Task: estimate the r2SCAN+U result for triclinic MgAl₂VO₆ (P1) (absolute temperature 300 K).
Answer: phonon thermal conductivity in the a direction inside one 100 nm grain 8.8 W/(m·K), b-axis lattice thermal conductivity of a single 100 nm grain 8.0 W/(m·K) and κ_L along c in a single 100 nm grain 8.2 W/(m·K)

Task: estimate the r2SCAN with HSE06 band edges result for the BaHf/a-HfSiO₄ interface (remark: a learned potential made the glass; doubtful).
Answer: p-type barrier height 5.19 eV

Q: What does DFT (PBEsol) give for FrK2NbO4 (I-42m) (+3% shear strain between [110] and [001])?
A: The m_e* is 0.51 m_0.

Task: estimate the DFT (r2SCAN) result for tetragonal VZn₂In (P4/mmm).
Answer: formation energy per atom 0.0 eV per atom

Task: estimate the DFT (r2SCAN) result for cubic MnCr₂Se₂S₂ (F4̄3m).
Answer: Curie temperature 151 K, magnetic ordering temperature in the mean-field approximation 268 K, Weiss temperature θ_W 120 K, bandwidth of the spin-wave dispersion 60 meV, spin-wave stiffness coefficient 77 meV Å² and exchange stiffness A 1.3 pJ/m
When MnCr2Se2S2 (spinel, Fd-3m) is measured, the Curie temperature is 56 K and the Curie-Weiss temperature is 50 K (inverse susceptibility extrapolation).

Task: estimate the r2SCAN, quasi-harmonic to first order result for orthorhombic TmMnGe (Pnma).
Answer: r²SCAN orientation-averaged coefficient of linear thermal expansion at 300 K 12.0 10⁻⁶/K, average linear thermal expansion coefficient from 300 to 1000 K calculated with r2SCAN 12.3 10⁻⁶/K, Grüneisen γ (300 K, r²SCAN) 1.47 and (∂P/∂T)_V at 300 K (r2SCAN) 3.08 MPa/K

Task: estimate the DFT (r2SCAN) result for orthorhombic NaAuO₂ (Cmcm) (absolute temperature 300 K).
Answer: median heat-carrier speed in the least thermally conductive direction 1.2 km/s and τ_median of heat carriers along the axis of smallest κ 7.1 ps

Task: estimate the r2SCAN+U result for triclinic BiNiO(AsO₄) (P1̄).
Answer: density ρ 6.71 g/cm³ and decomposition energy (negative if stable) -12 meV/atom